{"formula": "SnBiAs₂", "sg": "R3m", "xc": "r²SCAN+rVV10", "Sn 5s partial density of states at the Fermi level per eV per Sn atom": 0.22, "Sn 5p partial density of states at the Fermi level per eV per Sn atom": 0.34, "Bi 6s partial density of states at the Fermi level per eV per Bi atom": 0.064, "Bi 6p partial density of states at the Fermi level per eV per Bi atom": 0.40, "As 4s partial density of states at the Fermi level per eV per As atom": 0.044, "As 4p partial density of states at the Fermi level per eV per As atom": 0.44}
{"formula": "V2Mo3", "sg": "R-3m", "xc": "r2SCAN meta-GGA", "g(EF) [per eV per atom]": 0.57}